First-principles data

We ran r2SCAN meta-GGA on MnRhPt6 in Fm-3m and found that its energy above hull (E_hull) is 0.0 meV atom⁻¹, its E_coh per atom is 5.62 eV/atom, its DOS at the Fermi level is 1.21 per eV per atom, its Sommerfeld constant without mass enhancement is 22.72 mJ/(mol K²), its mass density is 18.45 g/cc and its SOC-corrected formation energy is -0.271 eV/atom. We ran r2SCAN meta-GGA on AuTiB in Cmcm and found that its energy above hull (E_hull) is 84 meV atom⁻¹, its E_coh per atom is 5.48 eV/atom, its DOS at the Fermi level is 0.36 per eV per atom, its Sommerfeld constant without mass enhancement is 2.55 mJ/(mol K²), its mass density is 11.23 g/cc and its SOC-corrected formation energy is -0.736 eV/atom. When β-divanadium nitride (V2N) is calculated with r2SCAN meta-GGA, the energy above hull (E_hull) is 0.0 meV atom⁻¹, the E_coh per atom is 5.80 eV/atom, the DOS at the Fermi level is 0.51 per eV per atom, the Sommerfeld constant without mass enhancement is 3.63 mJ/(mol K²) and the mass density is 6.21 g/cc. Measurements on V2N (P-31m) find a density of 5.99 g/cm³ (specific gravity). We ran r2SCAN+rVV10 on Cu2Tl3Br2Cl5 in I4/mmm and found that its energy above hull (E_hull) is 6 meV atom⁻¹, its E_coh per atom is 3.00 eV/atom, its DOS at the Fermi level is 0.20 per eV per atom, its Sommerfeld constant without mass enhancement is 5.6 mJ/(mol K²), its mass density is 6.03 g/cc and its SOC-corrected formation energy is -0.883 eV/atom. We ran r2SCAN meta-GGA on Ga5Sc4Si2 in P2/m and found that its energy above hull (E_hull) is 70 meV atom⁻¹, its E_coh per atom is 4.21 eV/atom, its DOS at the Fermi level is 0.45 per eV per atom, its Sommerfeld constant without mass enhancement is 11.7 mJ/(mol K²) and its mass density is 4.85 g/cc. When W2CuEuO8 in P-1 is calculated with r2SCAN+U, the energy above hull (E_hull) is 0.0 meV atom⁻¹, the DOS at the Fermi level is 0.63 per eV per atom, the Sommerfeld constant without mass enhancement is 17.9 mJ/(mol K²), the mass density is 7.43 g/cc and the DOS at E_F with SOC is 0.64 per eV per atom. When PtPd6Co in C2/m is calculated with r2SCAN meta-GGA, the energy above hull (E_hull) is 28 meV atom⁻¹, the E_coh per atom is 4.39 eV/atom, the DOS at the Fermi level is 1.11 per eV per atom, the Sommerfeld constant without mass enhancement is 20.88 mJ/(mol K²), the mass density is 12.66 g/cc and the SOC-corrected formation energy is -0.018 eV/atom. When Y4BiTe3 in Cmmm is calculated with r2SCAN+rVV10, the energy above hull (E_hull) is 18 meV atom⁻¹, the E_coh per atom is 4.89 eV/atom, the DOS at the Fermi level is 0.52 per eV per atom, the Sommerfeld constant without mass enhancement is 9.76 mJ/(mol K²), the mass density is 6.67 g/cc and the SOC-corrected formation energy is -1.444 eV/atom. When La5Y3As8 in R-3m is calculated with r2SCAN+rVV10, the energy above hull (E_hull) is 18 meV atom⁻¹, the E_coh per atom is 5.48 eV/atom, the DOS at the Fermi level is 0.05 per eV per atom, the Sommerfeld constant without mass enhancement is 1.9 mJ/(mol K²) and the mass density is 5.89 g/cc. We ran r2SCAN meta-GGA on BaRh2In2 in C2/m and found that its energy above hull (E_hull) is 32 meV atom⁻¹, its E_coh per atom is 4.04 eV/atom, its DOS at the Fermi level is 0.32 per eV per atom, its Sommerfeld constant without mass enhancement is 3.75 mJ/(mol K²) and its mass density is 7.80 g/cc. We ran r2SCAN meta-GGA on WFeCo2 in Fm-3m and found that its energy above hull (E_hull) is 202 meV atom⁻¹, its E_coh per atom is 5.43 eV/atom, its DOS at the Fermi level is 0.57 per eV per atom, its Sommerfeld constant without mass enhancement is 5.40 mJ/(mol K²), its mass density is 11.93 g/cc and its SOC-corrected formation energy is 0.102 eV/atom. We ran r2SCAN meta-GGA on La2PtCuSn4 in Amm2 and found that its energy above hull (E_hull) is 9 meV atom⁻¹, its E_coh per atom is 4.58 eV/atom, its DOS at the Fermi level is 0.30 per eV per atom, its Sommerfeld constant without mass enhancement is 5.68 mJ/(mol K²), its mass density is 8.43 g/cc and its SOC-corrected formation energy is -0.760 eV/atom. We ran r2SCAN meta-GGA on PdY6Se5 in C2/m and found that its energy above hull (E_hull) is 0.0 meV atom⁻¹, its E_coh per atom is 5.31 eV/atom, its DOS at the Fermi level is 0.30 per eV per atom, its Sommerfeld constant without mass enhancement is 8.4 mJ/(mol K²) and its mass density is 5.92 g/cc. We ran r2SCAN meta-GGA on Mo2N in P63/mmc and found that its energy above hull (E_hull) is 19 meV atom⁻¹, its E_coh per atom is 5.69 eV/atom, its DOS at the Fermi level is 0.80 per eV per atom, its Sommerfeld constant without mass enhancement is 5.70 mJ/(mol K²) and its mass density is 9.48 g/cc. Experimentally, Mo2N (phase not stated) has a density of 9.46 g/cm³. We ran r2SCAN meta-GGA on AlTaY in P4/nmm and found that its energy above hull (E_hull) is 88 meV atom⁻¹, its E_coh per atom is 5.46 eV/atom, its DOS at the Fermi level is 0.49 per eV per atom, its Sommerfeld constant without mass enhancement is 3.45 mJ/(mol K²), its mass density is 7.26 g/cc and its SOC-corrected formation energy is -0.235 eV/atom. We ran r2SCAN meta-GGA on Sn2Au2PtSb2 in C2/m and found that its energy above hull (E_hull) is 77 meV atom⁻¹, its E_coh per atom is 3.67 eV/atom, its DOS at the Fermi level is 0.44 per eV per atom, its Sommerfeld constant without mass enhancement is 7.28 mJ/(mol K²), its mass density is 10.88 g/cc and its SOC-corrected formation energy is -0.222 eV/atom. We ran r2SCAN+U on Mn3CuLa4O12 in P-1 and found that its energy above hull (E_hull) is 0.0 meV atom⁻¹, its DOS at the Fermi level is 0.11 per eV per atom, its Sommerfeld constant without mass enhancement is 5.2 mJ/(mol K²) and its mass density is 6.81 g/cc. We ran r2SCAN meta-GGA on Fe9CeSi4 in I4/mcm and found that its energy above hull (E_hull) is 19 meV atom⁻¹, its E_coh per atom is 4.91 eV/atom, its DOS at the Fermi level is 0.76 per eV per atom, its Sommerfeld constant without mass enhancement is 25.2 mJ/(mol K²) and its mass density is 6.77 g/cc. We ran r2SCAN meta-GGA on PdNiFe2 in I4/mmm and found that its energy above hull (E_hull) is 30 meV atom⁻¹, its E_coh per atom is 4.61 eV/atom, its DOS at the Fermi level is 0.62 per eV per atom, its Sommerfeld constant without mass enhancement is 5.88 mJ/(mol K²) and its mass density is 9.22 g/cc. We ran r2SCAN meta-GGA on Al2FeMn in P4/mmm and found that its energy above hull (E_hull) is 0.0 meV atom⁻¹, its E_coh per atom is 4.07 eV/atom, its DOS at the Fermi level is 0.46 per eV per atom, its Sommerfeld constant without mass enhancement is 4.32 mJ/(mol K²) and its mass density is 5.12 g/cc. When Cu2GdRbP2 in P-3m1 is calculated with r2SCAN meta-GGA, the energy above hull (E_hull) is 0.0 meV atom⁻¹, the E_coh per atom is 4.05 eV/atom, the DOS at the Fermi level is 0.12 per eV per atom, the Sommerfeld constant without mass enhancement is 1.68 mJ/(mol K²) and the mass density is 5.64 g/cc. When Bi4Ti3Sr in Fmmm is calculated with r2SCAN+rVV10, the energy above hull (E_hull) is 0.0 meV atom⁻¹, the E_coh per atom is 3.88 eV/atom, the DOS at the Fermi level is 0.33 per eV per atom, the Sommerfeld constant without mass enhancement is 6.32 mJ/(mol K²), the mass density is 8.88 g/cc and the SOC-corrected formation energy is -0.484 eV/atom. We ran r2SCAN meta-GGA on InZnAgLa in F-43m and found that its energy above hull (E_hull) is 49 meV atom⁻¹, its E_coh per atom is 3.08 eV/atom, its DOS at the Fermi level is 0.40 per eV per atom, its Sommerfeld constant without mass enhancement is 3.80 mJ/(mol K²) and its mass density is 7.83 g/cc. When Mn4Hf3Si4 in Immm is calculated with r2SCAN meta-GGA, the energy above hull (E_hull) is 49 meV atom⁻¹, the E_coh per atom is 5.22 eV/atom, the DOS at the Fermi level is 0.40 per eV per atom, the Sommerfeld constant without mass enhancement is 10.3 mJ/(mol K²), the mass density is 8.67 g/cc and the SOC-corrected formation energy is -0.609 eV/atom. We ran r2SCAN meta-GGA on Zr5Sb3P in P63/mcm and found that its energy above hull (E_hull) is 19 meV atom⁻¹, its E_coh per atom is 5.40 eV/atom, its DOS at the Fermi level is 0.66 per eV per atom, its Sommerfeld constant without mass enhancement is 13.95 mJ/(mol K²), its mass density is 7.49 g/cc and its SOC-corrected formation energy is -1.010 eV/atom. We ran r2SCAN meta-GGA on CaPt5Ga2 in Immm and found that its energy above hull (E_hull) is 37 meV atom⁻¹, its E_coh per atom is 5.27 eV/atom, its DOS at the Fermi level is 0.30 per eV per atom, its Sommerfeld constant without mass enhancement is 5.76 mJ/(mol K²), its mass density is 13.89 g/cc and its SOC-corrected formation energy is -0.710 eV/atom. When PtNiFeTa in Pmmm is calculated with r2SCAN meta-GGA, the energy above hull (E_hull) is 96 meV atom⁻¹, the E_coh per atom is 6.09 eV/atom, the DOS at the Fermi level is 0.71 per eV per atom, the Sommerfeld constant without mass enhancement is 6.68 mJ/(mol K²), the mass density is 15.02 g/cc and the SOC-corrected formation energy is -0.352 eV/atom. When ScTa3Fe8 in R3m is calculated with r2SCAN meta-GGA, the energy above hull (E_hull) is 7 meV atom⁻¹, the E_coh per atom is 5.54 eV/atom, the DOS at the Fermi level is 0.75 per eV per atom, the Sommerfeld constant without mass enhancement is 21.1 mJ/(mol K²), the mass density is 10.49 g/cc and the SOC-corrected formation energy is -0.105 eV/atom. We ran r2SCAN meta-GGA on MnSc3B7 in Cmcm and found that its energy above hull (E_hull) is 8 meV atom⁻¹, its E_coh per atom is 6.15 eV/atom, its DOS at the Fermi level is 0.30 per eV per atom, its Sommerfeld constant without mass enhancement is 7.7 mJ/(mol K²) and its mass density is 4.09 g/cc. When TcZnBa2O6 in Fm-3m is calculated with r2SCAN meta-GGA, the energy above hull (E_hull) is 0.0 meV atom⁻¹, the E_coh per atom is 5.19 eV/atom, the DOS at the Fermi level is 0.44 per eV per atom, the Sommerfeld constant without mass enhancement is 10.4 mJ/(mol K²) and the mass density is 6.72 g/cc. We ran r2SCAN meta-GGA on Al3Zn3Sc2 in Pmmm and found that its energy above hull (E_hull) is 27 meV atom⁻¹, its E_coh per atom is 3.30 eV/atom, its DOS at the Fermi level is 0.42 per eV per atom, its Sommerfeld constant without mass enhancement is 7.92 mJ/(mol K²) and its mass density is 4.57 g/cc. When SnRhMg2 in P63/mmc is calculated with r2SCAN meta-GGA, the energy above hull (E_hull) is 0.0 meV atom⁻¹, the E_coh per atom is 3.51 eV/atom, the DOS at the Fermi level is 0.33 per eV per atom, the Sommerfeld constant without mass enhancement is 3.12 mJ/(mol K²), the mass density is 5.85 g/cc and the SOC-corrected formation energy is -0.477 eV/atom.